Calculated properties

We ran r2SCAN+rVV10 on NbWSeS3 [Pm, #6] and found that its average Bader charge of Nb is 1.69 e, its average Bader charge of W is 1.37 e, its average Bader charge of Se is -0.59 e and its average Bader charge of S is -0.82 e. When Sr2MnInS5 [Cmc21, #36] is calculated with r2SCAN, the barycentre of the filled part of the S 3p band referenced to the Fermi energy is -2.41 eV. When Sr3In2Sn2 [Immm, #71] is calculated with r2SCAN, the density of states at the Fermi energy including spin-orbit interaction is 0.27 per eV per atom. We ran r2SCAN on Ti5Rh6Cu [Immm] and found that its real part of the dielectric function at 633 nm is 8.3 and its ε2 at 633 nm is 23. When CaCuIn [Pnma, #62] is calculated with r2SCAN, the small-sphere absorption in water over the 400–700 nm range is 19 μm²/μm³ and the small-sphere absorption in water over the 700–1350 nm range is 4.8 μm²/μm³. We ran r2SCAN on LaCoPdSi2 [I-4m2, #119] and found that its ħω_p is 3.30 eV, its √⟨v_F²⟩ is 4.32 ×10⁵ m/s, its ρ0 × λ is 20.3 ×10⁻¹⁶ Ω m², its minimum plasma frequency is 2.82 eV, its largest principal plasma frequency is 4.09 eV and its electrical resistivity times electron mean free path (ρ·λ) for transport along the best axis is 13.7 ×10⁻¹⁶ Ω m². When ungemachite (K3Na8Fe(NO3)2(SO4)6·6H2O) is calculated with r2SCAN + spin-orbit coupling, the spin-only magnetisation is 0.07 T. When ErAu3 [Pmmn, #59] is calculated with r2SCAN, the 44 component of the elastic stiffness tensor in Voigt notation is 47.7 GPa, the 55 component of the elastic stiffness tensor in Voigt notation is 21.3 GPa and the 66 component of the elastic stiffness tensor in Voigt notation is 30.5 GPa. When Cr on Cu's site in Cu2In2Te3S [C2] is calculated with r2SCAN+rVV10 with HSE06 band edges, the (0/+) donor level above the valence band is 0.51 eV and the (0/+) donor level below the conduction band is 0.48 eV. We ran r2SCAN on Sr2Pd3ZnAs4 [P-4m2, #115] and found that its CIE L* is 66, its color coordinate a* is 10, its CIE b* is 9 and its chroma C* is 13. When NaLiMn2Br6 [R3, #146] is calculated with HSE06, the calculated band gap is 4.7 eV. We ran r2SCAN on AuCu2GaS4 [Ama2, #40] and found that its volume per atom is 19 Å³/atom.